According to rVV10, carbon diselenide (space group No. 136) has a unit cell volume of 176.3 Å³ and a number of formula units Z of 2.

According to SOGGA, ZnOsF6 (space group P3) has a unit cell volume (24 atoms) of 314.0 Å³.

At the PET-OMAD-S (machine-learned potential) level, CdV2O6 (space group C2/m) shows a unit cell volume (18 atoms) of 255.5 Å³.

At the DFT-PBEsol level, lanthanum cobalt silicide (LaCoSi) (space group No. 129) shows a unit cell volume (Z = 2) of 114.5 Å³ and a volume per atom of 19.09 Å³.

At the DFT (r2SCAN) level, Y9Mg4Ir (space group P63/mmc) shows a unit cell volume (Z = 2) of 805.0 Å³.

According to DFT (r2SCAN), tantalum molybdenum carbide (Ta2MoC3) (space group No. 194) has a unit cell volume of 129.7 Å³ and a number of formula units Z of 2.

At the mBEEF level, LaYMn2Al6 (space group Fm-3m) shows a unit cell volume of 744.7 Å³ and a number of atoms in the cell of 40.

At the DFT (r2SCAN) level, potassium hexafluoroiridate(IV) (space group No. 164) shows a unit cell volume (9 atoms) of 131.9 Å³.

At the DFT-PBEsol level, intermetallic Co2Ag3Cu (space group No. 10) shows a unit cell volume (6 atoms) of 83.34 Å³.

According to DFT (r2SCAN), magnesium cadmium beryllium sulfide (MgCd2BeS4) (space group No. 156) has a unit cell volume of 175.7 Å³, a number of formula units Z of 1 and a volume per atom of 21.96 Å³.

According to PET-OMat-S (machine-learned potential), intermetallic CrMoMn2Rh12 (space group No. 139) has a unit cell volume of 443.5 Å³ and a number of atoms in the cell of 32.

At the DFT-PBEsol level, iron platinum (space group No. 166) shows a unit cell volume (hexagonal axes) of 81.15 Å³ and a number of formula units Z of 3.

According to DFT-PBEsol, TaSi3C2Ge2 (space group No. 156) has a unit cell volume (Z = 1) of 124.3 Å³.

At the hybrid DFT (HSE06) level, CaGeTe2 (space group Pm) shows a unit cell volume (Z = 1) of 124.0 Å³.

At the SevenNet-l3i5+D3(BJ) (machine-learned potential) level, Be2Cd3Se4Te (space group No. 44) shows a unit cell volume of 476.0 Å³, a number of atoms in the cell of 20 and a volume per atom of 23.80 Å³.

At the DFT (r2SCAN) level, indium carbide (In3C2) (space group No. 11) shows a unit cell volume of 1582 Å³ and a number of formula units Z of 16.

At the DFT-PBEsol level, Ni3PtSiGe3 (space group No. 6) shows a unit cell volume (Z = 1) of 108.5 Å³.

At the MACE-MPA-0 (machine-learned potential) level, titanium iron oxide (TiFeO3) (space group No. 155) shows a unit cell volume (hexagonal axes, Z = 6) of 330.4 Å³.

At the DFT-PBEsol level, manganese carbide (Mn5C2) (space group No. 15) shows a unit cell volume of 245.8 Å³ and a number of atoms in the cell of 28.

According to DFT (r2SCAN), Sr2ZnO6Se (space group No. 14) has a unit cell volume of 630.4 Å³ and a number of formula units Z of 4.

According to DFT (LDA), intermetallic W3Mo (space group No. 123) has a unit cell volume of 61.38 Å³, a number of formula units Z of 1 and a volume per atom of 15.35 Å³.

At the SevenNet-0 (machine-learned potential) level, hafnium titanium niobium nitride (Hf2Ti2NbN5) (space group No. 44) shows a unit cell volume (20 atoms) of 216.4 Å³.

According to SOGGA, NbTa7 (space group P4/mmm) has a unit cell volume of 140.6 Å³ and a number of atoms in the cell of 8.

According to PET-MAD-S 1.6 (machine-learned potential), ZnGe3C2 (space group No. 156) has a unit cell volume of 91.78 Å³ and a number of formula units Z of 1.

According to DFT (r2SCAN), Au5NiAs (space group P4/mmm) has a unit cell volume (7 atoms) of 124.1 Å³.

According to hybrid DFT (HSE06), Cd4ZnHgSe6 (space group Cm) has a unit cell volume (Z = 2) of 672.7 Å³.

According to SOGGA, strontium calcium chloride (Sr3CaCl8) (space group No. 139) has a unit cell volume of 637.4 Å³, a number of formula units Z of 2 and a volume per atom of 26.56 Å³.

According to PET-OMAD-S (machine-learned potential), MnP-type WP (space group Pnma) has a unit cell volume of 114.4 Å³ and a number of atoms in the cell of 8.

According to PET-OMat-S (machine-learned potential), ruthenium silicide (RuSi2) (space group No. 225) has a unit cell volume of 183.1 Å³, a number of formula units Z of 4 and a volume per atom of 15.26 Å³.

At the DFT (r2SCAN) level, magnesium titanium nitride (Mg6Ti9N16) (space group No. 166) shows a unit cell volume (hexagonal axes, Z = 3) of 932.8 Å³.

At the PET-OMat-S (machine-learned potential) level, intermetallic AlGaSnBi2 (space group No. 129) shows a unit cell volume of 269.9 Å³, a number of atoms in the cell of 10 and a volume per atom of 26.99 Å³.

According to DFT (r2SCAN), copper zirconium antimonide (CuZr2Sb3) (space group No. 115) has a unit cell volume (Z = 1) of 133.1 Å³.